DFT results

| crystal | symmetry | case | method | remark | formation energy [eV/atom] |
|---|---|---|---|---|---|
| Pu2LiBr6 | P-31m | - | r2SCAN+rVV10 | - | -1.85 |
| Au2MnIn | Fm-3m | - | r²SCAN | - | -0.26 |
| Pt3GaGe5 | Pmn21 | - | r²SCAN | - | -0.33 |
| ScAgSiSn | Pmmm | - | WC | doubtful: it includes the strain energy of another functional's geometry | -0.34 |
| AgIr2Y2 | Immm | - | LDA | doubtful: it includes the strain energy of another functional's geometry | -0.59 |
| Cu3NaSe2 | R-3m | - | r²SCAN | - | -0.38 |
| PdAg2O2 | Immm | - | vdW-DF-cx | - | -0.24 |
| K2Mg2SbP | P4mm | 1 + 1 superlattice | AM05 | - | -0.61 |
| AuCs2Br5 | I4mm | - | r2SCAN+rVV10 | - | -1.16 |
| LaRh0.5Pt0.5 | Cmcm | random alloy | r²SCAN | - | -1.03 |
| Bi2Sr4N | I4/mmm | - | r2SCAN+rVV10 | - | -1.04 |
| Ru3Nb2HfN6 | P312 | - | r²SCAN | - | -0.49 |
| AlPS4 | P-42c | - | HSE06 | - | -0.69 |
| MnNiTe3 | Cm | - | r2SCAN+rVV10 | - | -0.28 |
| CdZnTe2 | Aem2 | - | r²SCAN | - | -0.56 |
| Ag5Eu | F-43m | - | HSE06 | - | -0.16 |
| alpha-CsB5O8 | - | - | r²SCAN | - | -2.59 |
| K2GaO2F | P-3m1 | - | BEEF-vdW | - | -2.00 |
| TbNbSi | P4/nmm | - | GGA-PBEsol | - | -0.65 |
| Al4Zr6N3 | Cmcm | - | LDA | - | -1.22 |
| LaInSe2 | P21/m | - | N12 | doubtful: it includes the strain energy of another functional's geometry | -1.27 |
| YErLi2Se4 | P2/m | - | r²SCAN | - | -1.96 |
| Y10Ge3Si3 | P-62m | - | r²SCAN | - | -0.86 |
| SrMgSbF | P4/nmm | - | r²SCAN | - | -2.15 |